Within DFT (r2SCAN), CaCuPu2O8 (space group Cmmm, No. 65) is found to have an effective density of states in the valence band at 300 K of 2e+20 cm⁻³, a VB1–VB2 splitting in the spin channel of the VBM of 0.17 eV and an absolute VBM↑–VBM↓ separation of 0.67 eV.
Na2PuCl5 (space group Cmcm) was studied in r²SCAN+rVV10, where its effective density of states in the valence band at 300 K equals 1.5e+21 cm⁻³, its VB1–VB2 splitting in the spin channel of the VBM equals 0.00 eV and its absolute VBM↑–VBM↓ separation equals 2.21 eV.
Cs3Sr2NpO6 (space group C2/m, No. 12) was studied in DFT (r2SCAN), where its effective density of states in the valence band at 300 K equals 6.7e+20 cm⁻³, its VB1–VB2 splitting in the spin channel of the VBM equals 0.47 eV and its absolute VBM↑–VBM↓ separation equals 2.00 eV.
Within DFT (r2SCAN), Na4Cd3PuO8 (space group R-3m, No. 166) is found to have an effective density of states in the valence band at 300 K of 1e+21 cm⁻³, a VB1–VB2 splitting in the spin channel of the VBM of 0.54 eV and an absolute VBM↑–VBM↓ separation of 0.46 eV.
Within r²SCAN+U, AcNbVO6 (space group C2) is found to have an effective density of states in the valence band at 300 K of 1.1e+21 cm⁻³, a VB1–VB2 splitting in the spin channel of the VBM of 1.46 eV and an absolute VBM↑–VBM↓ separation of 1.43 eV.
NaZr2TiF11 (space group C2/m, No. 12) was studied in r²SCAN+U, where its effective density of states in the valence band at 300 K equals 5.3e+20 cm⁻³ and its VB1–VB2 splitting in the spin channel of the VBM equals 0.06 eV.
Ce6TiSi2S14 (space group P3, No. 143) was studied in DFT (r2SCAN), where its effective density of states in the valence band at 300 K equals 2.8e+20 cm⁻³, its VB1–VB2 splitting in the spin channel of the VBM equals 0.00 eV and its absolute VBM↑–VBM↓ separation equals 1.72 eV.
Rb3AcPu2S6 (space group C2/m) was studied in r²SCAN+rVV10, where its effective density of states in the valence band at 300 K equals 2.7e+20 cm⁻³, its VB1–VB2 splitting in the spin channel of the VBM equals 0.00 eV and its absolute VBM↑–VBM↓ separation equals 1.69 eV.